DFT results

Formula; Space group; Functional; Result
P3̄m1 lanthanum oxide (0001) deposited on I4̄2d CuBS₂(110); -; r2SCAN+rVV10 with HSE06 band edges; "valence offset (film less substrate) -1.39 eV; conduction offset (film less substrate) 1.15 eV"
monoclinic Mg₂Rh₃O₈; C2/m, No. 12; r2SCAN; "shear modulus 48.3 GPa; Young's modulus 129 GPa; Poisson ratio 0.34; density 5.51 g/cm³; hydrostatic bulk modulus 130 GPa; universal anisotropy index 1.1"
I4/mcm ditantalum boride (211)/Pnma titanium monoboride (101) stack; -; r2SCAN+rVV10; "work of separation 4.30 J/m²; shortest distance across 1.76 Å; contact potential 0.55 eV"
tetragonal YSc₂Rh₃; P4/mmm, No. 123; r2SCAN; states at the Fermi level 0.35 per eV per atom
monoclinic Sc₃S₄; C2/m, No. 12; r2SCAN; mean interband ε2 from 800 to 2500 nm 8.5
rhombohedral Sr₃Y₃ScS₈; R3̄m, No. 166; r2SCAN; states at the Fermi level 0.27 per eV per atom
monoclinic MnSc₄S₇; Cm, No. 8; r2SCAN; "depth of absorption at 30.4 nm by TDDFT 16.9 nm; depth of absorption at 58.4 nm by TDDFT 15.2 nm; reflectance at 30.4 nm by TDDFT 0.77 %; reflectance at 58.4 nm by TDDFT 15.0 %"
tetragonal Sr₉Tl₄H; I4/m, No. 87; r2SCAN; "unscreened plasma energy of free electrons 1.45 eV; least unscreened plasma energy over polarisations 1.39 eV; lowest plasmon 9.07 eV; plasmonic quality −ε1/ε2 at 633 nm 0.28; sunlight absorbed by an opaque piece 48 %; daylight through a 10 nm film 39 %"
MnFePt6; P4/mmm; r2SCAN; "shear modulus 93.4 GPa; Young's modulus 248 GPa; Poisson ratio 0.33; density 17.9 g/cm³; hydrostatic bulk modulus 237 GPa; universal anisotropy index 0.43"
P2O3; P-1; HSE06+D3; computed band gap 1.86 eV
orthorhombic AgIn₂; Cmmm, No. 65; r2SCAN; "unscreened plasma energy of free electrons 8.37 eV; least unscreened plasma energy over polarisations 7.56 eV; lowest plasmon 11.05 eV; plasmonic quality −ε1/ε2 at 633 nm 1.3; sunlight absorbed by an opaque piece 17 %; daylight through a 10 nm film 17 %"
trigonal TaWMo₄; P3̄m1, No. 164; PBEsol; phonon-limited resistivity at 300 K 4.6 μΩ cm